First-principles data

crystal, method, remark, result
TiO₂(101) [I4₁/amd] with a PdCoO₂(0001) [R-3m] overlayer, r²SCAN+rVV10, this method failed a lab check: work of separation, work of separation 2.07 J m⁻²
AgAlSe₂(101) [I-42d] with a BaF₂(110) [Fm-3m] overlayer, r²SCAN+rVV10, -, work of separation 0.789 J m⁻²; shortest interatomic distance across the interface 1.71 Å; interface dipole potential step ΔV -1.91 eV
P63/mmc Sr(0001) on Pm-3m YbIn(110), r²SCAN+rVV10, -, work of separation 1.28 J m⁻²; shortest interatomic distance across the interface 3.43 Å; contact potential difference -0.87 eV
Cu(100) [Fm-3m] with an Yb₃Si₅(10-11) [P-62m] overlayer, r²SCAN+rVV10, -, work of separation 2.39 J m⁻²; shortest interatomic distance across the interface 2.27 Å; contact potential difference -0.329 eV
Mo₃B₂(100) [P4/mbm] with a HfTe₂(0001) [P-3m1] overlayer, r²SCAN+rVV10, -, work of separation 1.55 J m⁻²; shortest interatomic distance across the interface 2.29 Å; contact potential difference 0.985 eV
Pa(110) [I4/mmm] with a Ta₂N(0001) [P-31m] overlayer, r²SCAN+rVV10, -, work of separation 4.69 J m⁻²; shortest interatomic distance across the interface 3.01 Å; contact potential difference 1.21 eV
Cr(110) on top of Ti-terminated 211 MAX-type Ti₂AlN(0001), r²SCAN+rVV10, -, work of separation 4.69 J m⁻²; interfacial work of adhesion (bounded above by 2γ of the metal) 4.69 J m⁻²; contact angle 60 deg; interfacial distance 2.37 Å
"BaTiO₃(100) [Amm2] with a LaCuO₃(01-12) [R-3c] overlayer, coincidence cell 2", r²SCAN+rVV10, this method failed a lab check: work of separation, work of separation 3.04 J m⁻²
Bi₂Sn₂O₇(110) [Fd-3m] with a TiRu(110) [Pm-3m] overlayer, r²SCAN+rVV10, this method failed a lab check: work of separation, work of separation 2.95 J m⁻²
CaMg₂As₂(10-11) [P-3m1] with a PrBr₃(10-10) [P6₃/m] overlayer, r²SCAN+rVV10, -, work of separation 0.285 J m⁻²; shortest interatomic distance across the interface 2.93 Å; interface dipole potential step ΔV 0.177 eV
Fm-3m PbTe(100) on R-3m ScAlCO(01-12), r²SCAN+rVV10, -, work of separation 0.509 J m⁻²; shortest interatomic distance across the interface 2.53 Å
Bi₁₂GeO₂₀(110) [I23] with a V₃Sn(110) [Pm-3n] overlayer, r²SCAN+rVV10, this method failed a lab check: work of separation, work of separation 3.86 J m⁻²
AlTaO₄(010) [Pbcn] with an AlF₃(10-14) [R-3c] overlayer, r²SCAN+rVV10, -, work of separation 1.45 J m⁻²; shortest interatomic distance across the interface 1.76 Å; interface dipole potential step ΔV 2.93 eV
Ce(001) on LiYF4(101) (scheelite structure), r²SCAN+rVV10, this method failed a lab check: a work of adhesion's change between two substrates, work of separation 0.690 J m⁻²; interfacial work of adhesion (bounded above by 2γ of the metal) 0.693 J m⁻²; contact angle 122 deg
AlP(110) [F-43m] with a ZrW₂(110) [Fd-3m] overlayer, r²SCAN+rVV10, this method failed a lab check: work of separation, work of separation 3.56 J m⁻²
Cmcm ZrGe2(021) on Cmcm HfGe2(021), r²SCAN+rVV10, -, work of separation 2.70 J m⁻²; shortest interatomic distance across the interface 2.55 Å; contact potential difference 0.000284 eV
"Cu₂ZnSnS₄(001) [I-4] with a ZnS(100) [F-43m] overlayer, coincidence cell 2", r²SCAN+rVV10, -, work of separation 1.63 J m⁻²; shortest interatomic distance across the interface 2.24 Å; interface dipole potential step ΔV -0.0114 eV
P63/mmc Hf(0001) on P63mc CdSe(10-10), r²SCAN+rVV10, this method failed a lab check: work of separation, work of separation 2.07 J m⁻²
BaZrO₃(100) [Pm-3m] with a BaSnO₃(100) [Pm-3m] overlayer, r²SCAN+rVV10, -, work of separation 3.11 J m⁻²; shortest interatomic distance across the interface 2.03 Å; interface dipole potential step ΔV 1.89 eV
Li(110) on top of rock salt-type ZrN(001), r²SCAN+rVV10, -, work of separation 1.60 J m⁻²; interfacial work of adhesion (bounded above by 2γ of the metal) 1.10 J m⁻²; contact angle 0 deg; interfacial distance 2.29 Å
Fm-3m Ca(100) on I41/a BaWO4(001), r²SCAN+rVV10, this method failed a lab check: work of separation, work of separation 1.24 J m⁻²
"PbCl₂(001) [Pnma] with a Pt(110) [Fm-3m] overlayer, coincidence cell 2", r²SCAN+rVV10, this method failed a lab check: work of separation, work of separation 1.09 J m⁻²
BaSrTi₂O₆(110) [I4mm] [perovskite (100)] with a SrWO₄(001) [I4₁/a] overlayer, r²SCAN+rVV10, -, work of separation 1.25 J m⁻²; shortest interatomic distance across the interface 2.16 Å; interface dipole potential step ΔV -0.86 eV
"ZnSb₂O₆(101) [P4₂/mnm] with a TiAl(110) [P4/mmm] overlayer, coincidence cell 2", r²SCAN+rVV10, this method failed a lab check: work of separation, work of separation 3.34 J m⁻²